Computed values

According to DFT (r2SCAN), Ni<sub>5</sub>AuSn<sub>6</sub> (R-3) (under 4 GPa pressure) has a relative volume variation of -3.053 %.

At the DFT (r2SCAN) level, Sc<sub>6</sub>AlN<sub>7</sub> (I4/mmm) (under 1.5 GPa pressure) shows a relative volume variation of -0.685 %.

According to rev-vdW-DF2, MoReS3Se (P3m1) (at 4 GPa) has a relative volume variation of -7.088 %.

At the DFT (r2SCAN) level, BaIr (R-3m) (under 4 GPa pressure) (remark: doubtful) shows a relative volume variation of -25.42 %.

According to DFT (r2SCAN), Ba3RhC3N3 (P63/m) (at 8 GPa) has a relative volume variation of -11.27 %.

At the DFT (r2SCAN) level, InGa<sub>2</sub>Sb<sub>3</sub> (I-4m2) (under 2 GPa pressure) shows a relative volume variation of -3.597 %.